Q: What does r²SCAN with HSE06 band edges give for Co at the Zr position in O₆Si₂Zr (C2/c) (remark: further charges may be stable)?
A: The E_c − ε(+/0) is 6.27 eV, the ε(0/-) − E_v is 2.12 eV, the E_c − ε(0/-) is 4.67 eV, the ε(-/2-) − E_v is 3.93 eV and the E_c − ε(-/2-) is 2.86 eV.

Q: What does DFT-HSE06 give for a missing Ge atom in GeInLaS₄ (P2₁)?
A: The E_c − ε(-/2-) is 1.62 eV.

Task: estimate the r²SCAN with HSE06 band edges result for V on Zn's site in YZnPO (R-3m).
Answer: E_c − ε(2+/+) 2.04 eV, ε(+/0) − E_v 0.81 eV, E_c − ε(+/0) 1.24 eV, ε(0/-) − E_v 1.46 eV and E_c − ε(0/-) 0.58 eV

Task: estimate the DFT-HSE06 result for a missing La atom in monoclinic LaO₄Ta.
Answer: E_c − ε(3+/2+) 4.11 eV

Q: What does r²SCAN with HSE06 band edges give for Fe on Ga's site in InGa3N4 (P-43m)?
A: The E_c − ε(2+/+) is 2.02 eV, the ε(+/0) − E_v is 0.60 eV and the E_c − ε(+/0) is 1.54 eV.

Q: What does r²SCAN with HSE06 band edges give for F at the O position in Mg₃O₄Zn (P4/mmm) (on the 2g position, fractional coordinates 0, 0, 0.25)?
A: The E_c − ε(+/0) is 0.03 eV.

Q: What does DFT-HSE06 give for a missing Sc atom in O₆Sc₂W (P4₂/mnm)?
A: The E_c − ε(3+/2+) is 3.46 eV and the E_c − ε(2+/+) is 2.88 eV.